{"compound": "monoclinic AlGaO₃", "space_group": "C2/m, no. 12", "system": "V_O, 4i, frac. coords. 0.5 0 0.24, growth conditions minimizing the defect's E_form", "method": "r2SCAN with HSE06 band edges", "remark": "further charges may be stable", "formation energy with the Fermi level at midgap [eV]": 0.99}
{"compound": "orthorhombic ZnCuPt₂", "space_group": "Cmmm, no. 65", "method": "r²SCAN", "calculated band gap Eg [eV]": 0.00}
{"compound": "tetragonal PuRb₂O₄", "space_group": "I4/mmm, no. 139", "method": "HSE", "calculated band gap Eg [eV]": 2.51}
{"compound": "ilmenite-type MnCoO₃", "system": "at T = 600 K", "method": "r2SCAN+U", "ω at 50% κph accumulation (100 nm grains) [cm-1]": 112, "ω at 90% κph accumulation (100 nm grains) [cm-1]": 265}
{"compound": "rhombohedral CdCaSe₂", "space_group": "R-3m, no. 166", "method": "PET-OMat-S+D3(BJ) (machine-learned potential)", "ΔEf [eV/atom]": -1.27}
{"compound": "rhombohedral Zr₅CN₄", "space_group": "R-3m, no. 166", "method": "r²SCAN", "superconducting gap Δ [meV]": 1.5, "relative variation of the superconducting energy gap Δ [%]": 41, "superconducting London penetration depth [nm]": 36, "superconducting coherence length [nm]": 74, "γ (with electron-phonon mass enhancement) [mJ/(K² mol of formula units)]": 12, "density of states at the Fermi level for both spins [per eV per atom]": 0.30}
{"compound": "SbC2N2F5", "space_group": "Cmcm", "method": "HSE", "calculated direct gap Eg^dir [eV]": 6.31, "calculated band gap including spin-orbit coupling [eV]": 6.28}
{"compound": "trigonal Ca₂SrTe₃", "space_group": "P-3m1, no. 164", "system": "negative charge carriers (e⁻)", "method": "r2SCAN + SOC", "Seebeck coefficient at room temperature and a carrier concentration of 1e+18 cm⁻³ [μV K⁻¹]": -485, "Seebeck coefficient at room temperature and a carrier concentration of 1e+19 cm⁻³ [μV K⁻¹]": -290, "Seebeck coefficient at room temperature and a carrier concentration of 1e+20 cm⁻³ [μV K⁻¹]": -117, "Seebeck coefficient at room temperature and a carrier concentration of 1e+21 cm⁻³ [μV K⁻¹]": -30}
{"compound": "monolayer TiS₃/RuAl(110) interface", "method": "r2SCAN+rVV10", "remark": "the sheet didn't stay whole", "work per unit area to rigidly separate the interface [J/m²]": 3.044, "interface distance d [Å]": 2.061, "contact work function [eV]": 4.835, "vacuum level shift on adding the 2D layer [eV]": 0.050}
{"compound": "Cs2VCl6", "space_group": "I4/mmm", "method": "r2SCAN+U+rVV10 shifted to the HSE06 gap", "n(E ⊥ c) at 589 nm": 1.97, "nc(589 nm)": 1.93}
{"compound": "triclinic C₁₄H₂₄Br₃CoN₄", "space_group": "P-1, no. 2", "method": "r2SCAN+rVV10 shifted to the HSE06 gap", "RI (long-wavelength limit)": 1.93, "ε_inf": 3.73, "RI at 589 nm": 2.12, "long-wavelength birefringence": 0.117, "refractive-index anisotropy at 589 nm": 0.350, "E_onset (direct absorption, α = 1/μm) [eV]": 2.56}
{"compound": "monoclinic Ru₁₀Er₁₀C₁₉", "space_group": "Cm, no. 8", "method": "r²SCAN", "elastic stiffness C44 [GPa]": 109, "elastic stiffness C55 [GPa]": 110, "elastic stiffness C66 [GPa]": 94.5, "elastic stiffness C15 [GPa]": -0.6, "elastic stiffness C25 [GPa]": 0.3, "elastic stiffness C35 [GPa]": 0.1}
{"compound": "tetragonal BiGa₂La₅", "space_group": "I4/mcm, no. 140", "method": "r²SCAN", "EFG Vzz (Ga) [×10²¹ V/m²]": -5.02, "electric field gradient asymmetry η at the gallium nucleus": 0.34, "magnitude of the Ga quadrupole coupling constant [MHz]": 20.7, "highest Ga NQR frequency [MHz]": 10.6, "EFG Vzz (Bi) [×10²¹ V/m²]": -18.6, "electric field gradient asymmetry η at the bismuth nucleus": 0.00}
{"compound": "1T-tin diselenide", "space_group": "P-3m1, no. 164", "measured": "static permittivity 23.2 (in the basal plane, infrared reflectivity)", "method": "r2SCAN and r2SCAN+rVV10", "εs": 16.6}
{"compound": "KNdP4O12", "space_group": "C2/c", "method": "r²SCAN", "bulk elastic modulus [GPa]": 31}
{"compound": "hexagonal WAc₃O₆Cl₃", "space_group": "P6₃/m, no. 176", "method": "r²SCAN", "formation energy relative to the convex hull [meV per atom]": 0.0, "cohesive energy [eV/atom]": 6.29, "crystal density [g/cm^3]": 7.81, "SOC-corrected formation energy [eV/atom]": -3.247}
{"compound": "antiperovskite CdNi₃N", "method": "r²SCAN", "superconducting gap Δ [meV]": 0.84, "relative variation of the superconducting energy gap Δ [%]": 120, "superconducting London penetration depth [nm]": 74, "superconducting coherence length [nm]": 47, "γ (with electron-phonon mass enhancement) [mJ/(K² mol of formula units)]": 9.9, "density of states at the Fermi level for both spins [per eV per atom]": 0.48}
{"compound": "glassy Sb-Te-Ge (37 at.% Te and 25 at.% Ge, balance Sb)", "method": "r2SCAN+rVV10", "remark": "a learned potential made the glass", "specific heat capacity in the harmonic approximation at 500 K [J/(g K)]": 0.221, "specific heat capacity in the harmonic approximation at 600 K [J/(g K)]": 0.222}
{"compound": "VH₂(111) [Fm-3m]/Sr₂Ge(001) [Pnma] interface", "method": "r2SCAN+rVV10", "minimum interfacial distance [Å]": 2.38, "interface dipole (ID) [eV]": 2.24}
{"compound": "orthorhombic IrCo₃", "space_group": "Pmm2, no. 25", "method": "r²SCAN", "bulk elastic modulus [GPa]": 228}
{"compound": "tetragonal InRh₂Y₃", "space_group": "P4/mmm, no. 123", "method": "DFT-LDA", "calculated band gap Eg [eV]": 0.00}
{"compound": "Pd3PtIn2Te6", "space_group": "P-3m1", "method": "r2SCAN+rVV10", "number of 5p electrons per indium atom in filled states": 1.5, "number of 5s electrons per tellurium atom in filled states": 1.8, "mean energy of the filled tellurium 5s states measured from the Fermi level [eV]": -11.88, "number of 5p electrons per tellurium atom in filled states": 4.1, "mean energy of the filled tellurium 5p states measured from the Fermi level [eV]": -3.64}
{"compound": "rhombohedral ZnTiS₃O₁₂ (11-20) surface", "space_group": "R3c, no. 161", "system": "3 O termination above O, S and S₂O₃, from the bulk band edges", "method": "HSE", "surface ionization energy [eV]": 10.79}
{"compound": "trigonal Sn₂Pb₃MgSe₆", "space_group": "P3m1, no. 156", "method": "r²SCAN", "lowest zone-center optical phonon frequency (negative if imaginary) [cm-1]": 20.35}